Simulation summary

With PBEsol, we obtain for YGe2(010) (space group Cmmm, #65) a work function φ of 4.59 eV.
With r²SCAN, we obtain for SrNi2Rh3(10-11) (space group P6/mmm, #191) (terminated by a half-occupied layer of Ni over Rh) a work function φ of 4.22 eV.
With r²SCAN, we obtain for CeSn3(110) (space group Pm-3m, #221) (terminated by a half-occupied layer of Sn over CeSn) a work function φ of 3.92 eV.
With r²SCAN, we obtain for Ti2TaC2N(10-18) (space group P63/mmc, #194) a work function φ of 4.02 eV.
Calculations on a (110)-cut slab of ZrTaRu (about 11 Å thick) with r²SCAN yield a work function φ of 4.05 eV.
Calculations on Hf2Fe12P7(0001) (space group P-6, #174) (terminated by HfFe6P4 over HfFe6P3) with r²SCAN yield a work function φ of 4.66 eV.
Calculations on FeTh2N4(101) (space group I4/mmm, #139) with PBEsol yield a work function φ of 4.07 eV.
With r²SCAN, we obtain for ζ-FeZn13(001) (terminated by a half-occupied layer of Zn over Zn and 2 Zn) a work function φ of 4.09 eV.
Calculations on HfCoAs(013) (space group Pnma, #62) (no spin) with r²SCAN yield a work function φ of 3.99 eV.
With r²SCAN, we obtain for NiPt3(10-10) (space group P63/mmc, #194) (terminated by NiPt over 2 Pt) a work function φ of 5.30 eV.
With PBEsol, we obtain for the (110) surface of In5Sn6 (space group C2/m) (5.4 Å film) a work function φ of 4.22 eV.
Calculations on Mg2FeIr5B2(110) (space group P4/mbm, #127) (terminated by 2 Fe over MgIr2) with r²SCAN yield a work function φ of 3.97 eV.